triclinic BiSi15Zr48 (P1) by r2SCAN => density 6.22 g/cm³, energy above competing phases 29 meV/atom, cohesive energy 5.97 eV/atom, states at Fermi level 0.99 per eV per atom
amorphous Al26.8Pb10.3Si4.1O58.8 by r2SCAN+rVV10 (remark: a learned potential made the glass) => density 4.70 g/cm³
amorphous InGeTeS (atomic ratio In:Ge:Te:S = 10:18:8:64) by r2SCAN+rVV10 (remark: a learned potential made the glass) => density 3.320 g/cm³, Young's modulus 19.785 GPa, mean coordination 2.713, mean bond length 2.352 Å, formation energy -0.273 eV/atom
TaGa2 (Cmcm) by optB86b-vdW => density 11.00 g/cm³, energy above competing phases 21 meV/atom, states at Fermi level 0.35 per eV per atom